hexagonal Pd6Sn2Ge (P-62m), reaction: uptake_S; the RPA on a reaction (on r²SCAN's orbitals); energy released on reaction with solid S (RPA) 0.29 eV per S atom